Simulation summary

Formula & Symmetry & Theory & Absorption of a small sphere in water (400 to 700 nm) [μm²/μm³] & Absorption of a small sphere in water (700 to 1350 nm) [μm²/μm³] \\
\hline
TiCuAuGa & F-43m & DFT (r2SCAN) & 14 & 5.8 \\